Calculated properties

formula	space group	case	experiment	theory	result
V3OF11	P-1	-	-	r²SCAN+U+rVV10	mass density 3.45 g/cm^3
Sr3PtP4	Immm	-	-	PBEsol	mass density 5.12 g/cm^3; decomposition energy (negative if stable) 42 meV/atom; density of states at the Fermi level 0.23 per eV per atom
Ta54C	P4/mmm	spin polarisation off	-	r²SCAN	mass density 16.53 g/cm^3; cohesive energy 7.97 eV/atom; density of states at the Fermi level 1.154 per eV per atom
NaMgCuSi	Pmn21	-	-	r²SCAN	mass density 2.82 g/cm^3; decomposition energy (negative if stable) 200 meV/atom; cohesive energy 2.80 eV/atom; density of states at the Fermi level 0.25 per eV per atom
amorphous Si47Ta43Al10 oxynitride with 35% N	-	-	-	a learned potential	ρ 5.085 g/cm^3; number density 71.393 atoms/nm³; coordination number averaged over all cations 4.539
CsBa6TiRu4O18	P-3m1	-	-	PBEsol	mass density 6.17 g/cm^3; decomposition energy (negative if stable) 15 meV/atom; density of states at the Fermi level 0.27 per eV per atom
MgPt3O6	Cmmm	-	-	r²SCAN	mass density 10.46 g/cm^3; decomposition energy (negative if stable) -42 meV/atom; cohesive energy 4.71 eV/atom
Ti4Mn3Pt	Im-3m	-	-	r²SCAN	mass density 7.77 g/cm^3; cohesive energy 4.62 eV/atom; density of states at the Fermi level 0.97 per eV per atom
A7 antimony	-	-	density 6.68 g/cm³ (alpha (grey), rhombohedral, 298 K)	rev-vdW-DF2	mass density 6.45 g/cm^3; density of states at the Fermi level 0.08 per eV per atom
Cu6InAl	P-6m2	-	-	r²SCAN	mass density 8.372 g/cm^3; nearest-neighbor distance averaged over all atoms 2.573 Å; unit-cell edge length a 5.310 Å; c-axis length 4.249 Å; average nearest-neighbor distance at the 12-coordinate In site 2.663 Å
K2Sc8S9	P63/mmc	-	-	r²SCAN+rVV10	mass density 3.14 g/cm^3; decomposition energy (negative if stable) 23 meV/atom; cohesive energy 5.33 eV/atom; density of states at the Fermi level 0.31 per eV per atom
LuPtSn	F-43m	-	-	LDA	mass density 12.25 g/cm^3; decomposition energy (negative if stable) 52 meV/atom; density of states at the Fermi level 0.90 per eV per atom